| compound | symmetry | functional | remark | result |
|---|---|---|---|---|
| Bi1 Mg1 Rh2 | I4/mmm, no. 139 | r2SCAN meta-GGA | - | computed electronic band gap 0.00 eV |
| amorphous Sn58In42 oxide | - | r2SCAN+rVV10 | a learned potential made the glass | Cahill-Pohl lower limit to the thermal conductivity at 300 K 0.92 W/(m K); Cahill–Pohl κ_min(T → ∞) 1.0 W/(m K); longitudinal acoustic (LA) sound velocity v_LA 5.06 km s⁻¹; transverse speed of sound 2.58 km s⁻¹ |
| As1 Co1 Y2 | Amm2, no. 38 | r2SCAN meta-GGA | metallic, and in good metals electrons carry most of the heat | B/G 1.51; longitudinal speed of sound 5.07 km s⁻¹; transverse sound velocity 3.01 km s⁻¹; Debye sound velocity v_D 3.33 km s⁻¹; θ_Debye 356 K; κ_min 0.79 W/(m K) |
| Cl1 O12 Sr5 V3 | P6₃/m, no. 176 | r2SCAN meta-GGA | - | closest V–O contact distance 1.70 angstrom; closest Sr–O contact distance 2.45 angstrom; closest Sr–Cl contact distance 3.16 angstrom |